K$_3$YPu$_2$S$_6$ (C2/m, #12) / r²SCAN+rVV10 shifted to the HSE06 gap / long-wavelength index of refraction 2.13 / electronic dielectric constant 4.53 / 589 nm refractive index 2.23 / Δn(λ → ∞) 0.184 / birefringence at 589 nm 0.252 / absorption threshold for vertical transitions at α = 1 μm⁻¹ 2.69 eV
Na$_2$CeSbSe$_4$ (P2/m, #10) / r²SCAN+rVV10 / magnetization M 0.12 μB/atom
Sr$_3$Ta$_6$Si$_4$O$_{26}$ (P-62m, #189), phosphorus dopant on a silicon site, at the allowed chemical potentials that minimize its formation energy / r²SCAN with HSE06 band edges / formation energy E$_f$ of the defect with charge +1 for a Fermi level at the top of the valence band -3.50 eV / formation energy E$_f$ of the defect with charge 0 for a Fermi level at the top of the valence band 1.20 eV / formation energy E$_f$ of the defect with charge -1 for a Fermi level at the top of the valence band 5.96 eV
TeS (P1, #1) / r²SCAN+rVV10 shifted to the HSE06 gap / calculated absorption edge offset above E$_g$ 0.35 eV / absorption threshold for vertical transitions at α = 10 μm⁻¹ 2.14 eV / coefficient of direct absorption for 589 nm light 8.3 per μm / ideal solar cell efficiency for a 0.5 μm thick absorber with direct absorption only 20.2 %
LaCu4Ag (F-43m) / r2SCAN / bulk modulus B 104 GPa
TiWIr6 (P-6m2) / r2SCAN / calculated E$_{gap}$ 0.00 eV
L12-ordered CrPt$_3$, (001)-plane biaxial strain: -1.5% / PBEsol / N(E) within ~0.2 eV of E$_F$ 1.155 states/eV per atom / spin polarisation near the Fermi level 58.23 % / largest single-site spin moment (m$_{max}$) 2.647 μB / strain energy 8.135 meV atom⁻¹ / average in-plane stress (tensile positive) -6.286 GPa [expt.: unstrained CrPt3 (Pm-3m): ordered moment = 2.22 μB (for Cr, 300 K, ordered alloy)]
Y$_2$Rh$_6$P (Fm-3m, #225) / r2SCAN / ħω_p 4.28 eV / root mean square (RMS) electron velocity on the Fermi surface 3.57 ×10⁵ m/s / ρλ 10.4 ×10⁻¹⁶ Ω m²
Mn3NbO8 (Cc) / r²SCAN+U / single-crystal elastic constant C46 3.6 GPa
Ta$_4$Ni$_4$Ir$_5$ (I4/m, #87) / r2SCAN / μ_Ni 0.31 μB
Sc$_3$In$_3$HfSe$_8$ (R-3m, #166), absolute temperature 300 K / r²SCAN+rVV10 / 50% thermal conductivity accumulation frequency 45 1/cm / 90% thermal conductivity accumulation frequency 220 1/cm
InGaS$_2$Se (Cmc2$_1$, #36) / HSE06+D3(BJ) / lowest optical-branch frequency at the BZ center (negative for an imaginary mode) 41.48 1/cm
Ca2Au3Ga (Fmmm) / r2SCAN / heat of formation -0.74 eV atom⁻¹
V$_3$Ru$_4$Ge (R-3m, #166) / r2SCAN / spontaneous magnetization 0.21 T / degree of spin polarisation at the Fermi energy 56 %
Ba$_3$AgAl$_4$ (Pmmn, #59) / r2SCAN / ħω_p 2.09 eV / root mean square (RMS) electron velocity on the Fermi surface 3.99 ×10⁵ m/s / ρλ 49.9 ×10⁻¹⁶ Ω m² / lowest free-carrier plasma energy 0.78 eV / ħω_p (max) 2.95 eV / best-axis ρλ 27.9 ×10⁻¹⁶ Ω m²
Ga4Sb3As (I-42m) / r²SCAN + spin-orbit coupling (remark: The undoped crystal's own electrons and holes change the coefficient by 10 μV/K or more up to 10¹⁸ per cm³ at 600 K and up to 10¹⁹ at 900 K, and the second set's often at heavier doping and lower temperature too. Those values, of which some even have their sign reversed, hang on the gap, and on giving electrons and holes the same relaxation time. r2SCAN usually makes a gap too narrow. HSE06 gives these bands a gap of 0.73 eV) / undoped thermopower at 300 K with ∇T along a -419 μV/K / undoped thermopower at 600 K with ∇T along a -214 μV/K / undoped thermopower at 900 K with ∇T along a -161 μV/K / intrinsic Seebeck coefficient along the c axis at 300 K -411 μV/K / intrinsic Seebeck coefficient along the c axis at 600 K -190 μV/K / intrinsic Seebeck coefficient along the c axis at 900 K -128 μV/K